[PBEsol] CVZr (R3m, no. 160): room-temperature resistivity = 30.1 uOhm cm
[r2SCAN] hexagonal close-packed Os, at a pressure of 3 GPa: room-temperature resistivity = 7.1 uOhm cm [lab value: Os (P63/mmc) at ambient pressure: resistivity = 9.09 μΩ cm (273 K, electrical conductivity)]
[PBEsol] rock-salt HfN (Fm-3m), at 5 GPa: room-temperature resistivity = 10.4 uOhm cm [lab value: HfN (fcc, Fm-3m) at ambient pressure: resistivity = 33 μΩ cm]
[r2SCAN] TiWN2 (P-6m2) (remark: doubtful): room-temperature resistivity = 30.2 uOhm cm